Zr2Ru3Sb2 [R3m]
functional: r2SCAN meta-GGA
conventional cell volume (hexagonal axes): 385.8 Å³
number of formula units Z: 3

ordered YIn<sub>1.5</sub>Ga<sub>1.5</sub>N<sub>4</sub> [P3m1]
functional: PET-OMAD-S (machine-learned potential)
cell volume: 232.4 Å³
number of atoms in the cell: 16

spinel MnV<sub>2</sub>O<sub>4</sub>
functional: DFT (PBEsol)
unit-cell volume (Z = 8): 592.4 Å³

beta-SiC
functional: r2SCAN meta-GGA
unit-cell volume: 83.19 Å³
number of formula units Z: 4

ZrMoO<sub>5</sub> [P-1]
functional: r2SCAN+rVV10
conventional cell volume (Z = 4): 381.6 Å³

Fe<sub>2</sub>IrNi [P2/m]
functional: DFT-LDA
remark: not the ground state
volume of the conventional unit cell (4 atoms): 45.19 Å³
volume per atom: 11.30 Å³

Mn<sub>2</sub>PdAu [Pmmm]
functional: r2SCAN meta-GGA
cell volume V (4 atoms): 62.76 Å³
volume per atom: 15.69 Å³

ordered Sn<sub>0.4</sub>Si<sub>0.1</sub>Ge<sub>0.5</sub> [R3m]
functional: rSCAN
unit cell volume (hexagonal axes, 30 atoms): 824.2 Å³